{"compound": "Sr2TaMoO6", "space_group": "I4/m, No. 87", "method": "r²SCAN", "unit cell volume (Z = 2) [Å³]": 260.4}
{"compound": "CdSnSe2", "space_group": "P-4m2, No. 115", "method": "PBEsol", "unit cell volume (Z = 1) [Å³]": 129.1}
{"compound": "Hf3As4", "space_group": "I-43d, No. 220", "method": "r²SCAN+rVV10", "unit cell volume [Å³]": 527.8, "number of formula units Z": 4}
{"compound": "Zr9TiIn2", "space_group": "P4/mmm, No. 123", "method": "r²SCAN", "unit cell volume [Å³]": 266.9, "number of formula units Z": 1}
{"compound": "La5LuYSc3Al5SiO23N", "space_group": "C2, No. 5", "method": "HSE06", "unit-cell volume (160 atoms) [Å³]": 2037}
{"compound": "MgZn5O6", "space_group": "C2/m, No. 12", "method": "PBEsol", "unit-cell volume (Z = 2) [Å³]": 231.5}
{"compound": "Co4NiSi10", "space_group": "Immm, No. 71", "method": "GFN1-xTB (tight binding)", "cell volume [Å³]": 415.2, "number of atoms in the cell": 30}
{"compound": "hexagonal palladium silicide", "method": "PET-OMat-S (machine-learned potential)", "volume of the conventional unit cell (9 atoms) [Å³]": 129.7, "volume per atom [Å³]": 14.41}